DFT results

At the r²SCAN level, AgCuSbS<sub>4</sub> (No. 74) shows an elastic modulus c<sub>44</sub> of 30.4 GPa, an elastic modulus c<sub>55</sub> of 22.6 GPa and an elastic modulus c<sub>66</sub> of 11.6 GPa.
At the DD-RSH-CAM level, a Cd vacancy in Mg<sub>2</sub>CdSeS<sub>2</sub> (No. 36) shows an acceptor ionization energy (-1/0) of 1.96 eV, a (-1/0) acceptor level below the conduction band of 2.32 eV, a (-2/-1) double acceptor level above the valence band of 2.14 eV and a (-2/-1) double acceptor level below the conduction band of 2.14 eV.
At the r²SCAN level, HfNbNi6 (P-6m2) shows an atomic volume of 12.3 Å3/atom.
According to r²SCAN, BaIn<sub>3</sub> (No. 194) has an unscreened Drude ħω_p of 3.95 eV, a minimum Drude plasma frequency over polarization directions of 3.03 eV, an energy of the lowest-lying plasmon of 9.96 eV, a LSPR quality factor −ε′/ε″ (λ = 633 nm) of 0.58, an absorptance averaged over the solar spectrum in the opaque limit of 39 % and a visible transmittance T<sub>vis</sub> at a film thickness of 10 nm of 31 %.
According to r2SCAN with HSE06 band edges, N on the O site in fluorite ceria (in the growth that favours it most) has a formation energy E<sub>f</sub> of the defect with charge +3 for a Fermi level at the top of the valence band of -2.29 eV, a formation energy E<sub>f</sub> of the defect with charge +2 for a Fermi level at the top of the valence band of -1.03 eV, a formation energy E<sub>f</sub> of the defect with charge 0 for a Fermi level at the top of the valence band of 3.11 eV and a formation energy E<sub>f</sub> of the defect with charge -1 for a Fermi level at the top of the valence band of 4.56 eV.
In experiments on MnSO3(H2O)3 (gravegliaite, Pnma), the refractive index is 1.59 (single crystal, at 589 nm, least principal value). According to r2SCAN+U+rVV10 shifted to the HSE06 gap, monoclinic MnSO<sub>3</sub>·3H<sub>2</sub>O has a zero-frequency electronic refractive index of 1.63, an electronic part of the relative permittivity (ε<sub>el</sub>) of 2.65, an optical constant n at 589 nm of 1.64, a Δn(λ → ∞) of 0.039, an optical anisotropy Δn (589 nm) of 0.042 and an Abbe's number of 57.
In experiments on InSb (F-43m), the Debye temperature is 202 K. According to r2SCAN+rVV10, wurtzite indium antimonide has an average phonon wavenumber of 118 cm-1, a Debye temperature θ<sub>D</sub> from the average phonon frequency of 226 K, a widest phononic band gap of 0 cm-1, a zero-point energy (ZPE) of 21.9 meV atom⁻¹ and a constant-volume specific heat (Cv, 298 K) of 0.204 J/g·K.
According to r2SCAN+U, GdNi<sub>14</sub>O<sub>16</sub> (No. 123) has a modulus of elasticity in shear of 98 GPa and a Young's modulus E of 249 GPa.
At the r²SCAN level, SrGa4 (I4/mmm) shows a Ga–Ga nearest-neighbor distance of 2.51 angstrom and a minimum strontium–gallium bond distance d<sub>min</sub> of 3.37 angstrom.
At the r²SCAN level, LuAgSi (P-62m) shows a plasma frequency ω<sub>p</sub> of 1.5 eV, a Fermi velocity v<sub>F</sub> (rms) of 0.36 ×10⁶ m/s, a spin-summed density of states at the Fermi energy of 0.13 per eV per atom, an electron–phonon coupling constant λ of 0.13, an electron-phonon coupling parameter for transport of 0.14 and a phonon energy ħω where cumulative λ<sub>tr</sub>(ω) reaches λ<sub>tr</sub>/2 of 13 meV.
At the HSE06 level, PbCdGe2Cl8 (P-1) shows a calculated band-gap energy of 3.86 eV.
According to r²SCAN, YIrSn (No. 62) has an average interband ε₂ between 800 and 2500 nm of 33.